Simulation summary

[r²SCAN+rVV10] Ca1 N4 Th3 (310) in Pm-3m: surface energy = 1.60 J/m2
[r²SCAN] Ag7 Ge1 in Fm-3m: absorption of a small sphere in water (400 to 700 nm) = 25 μm²/μm³, absorption of a small sphere in water (700 to 1350 nm) = 2.0 μm²/μm³
[r²SCAN] Ba8 Sn2 Zn1 in C2/m, Sn-119 Moessbauer spectrometry: isomer shift against CaSnO3 or SnO2 (Sn) = 1.94 mm/s, quadrupole splitting (Sn) = 0.40 mm/s, field gradient Vzz (Sn) = -4.39 ×10²¹ V/m², field gradient's asymmetry (Sn) = 0.81
[r²SCAN+rVV10+SOC] Hf2Ti2SnS10 in C2/m: calculated smallest direct gap = 0.879 eV
[r²SCAN+rVV10] Au1 Bi4 Pt3 Sr2 in P-4m2: mean Bader charge (Sr) = 1.46 e, mean Bader charge (Pt) = -1.09 e, mean Bader charge (Au) = -0.71 e, mean Bader charge (Bi) = 0.27 e
[r²SCAN+rVV10] As8 Ca4 Ce1 Th3 in R-3m: energy above hull = 1 meV/atom, cohesive energy = 5.12 eV/atom, density = 6.13 g/cm³, formation energy with spin-orbit coupling = -1.578 eV/atom
[r²SCAN] Ge1 Sc4 Te3 in Cmmm: shear modulus = 43 GPa, Young's modulus = 106 GPa
[G0W0+BSE] Cu1 F6 Rb1 in R-3, at the lattice parameters of RbAuF6: binding energy of the lowest direct exciton = 4.061 eV, energy of the lowest bright exciton = 3.286 eV